[r2SCAN meta-GGA] Sb₀.₂₅Ga₁.₇₅O₃ (#12), random solid solution (remark: The cell didn't keep the structure that is given, since its atoms moved up to 1.1 Å from their sites, so its values are those of a distorted form): avg. interatomic distance for bonded Ga–O pairs = 1.96 Å, avg. interatomic distance for bonded Sb–O pairs = 2.24 Å